DFT results

| formula | symmetry | method | result |
|---|---|---|---|
| Ba2Pt6SnSi | C2/m | DFT (r2SCAN) | nearest-neighbour Pt–Si distance 2.42 Å; nearest-neighbour Pt–Sn distance 2.67 Å; nearest-neighbour Ba–Pt distance 3.21 Å |
| InScZr2 | #139 | DFT (r2SCAN) | magnetic moment 0.00 μB/atom |